Simulation summary

Formula & Symmetry & Functional & Result \\
\hline
Hf$_3$Hg$_2$B$_4$ & P-3m1, #164 & DFT (LDA) & unit cell volume 117.3 Å³; number of atoms in the cell 9 \\
PbGeSi$_4$ & P3m1, #156 & DFT-r2SCAN & cell volume V (12 atoms) 280.5 Å³ \\
Hf$_2$ReMn & Fm-3m, #225 & DFT-PBEsol & conventional cell volume 261.6 Å³; number of formula units Z 4 \\
AuGaTe$_2$ & I-42d, #122 & SOGGA & cell volume V (16 atoms) 465.1 Å³ \\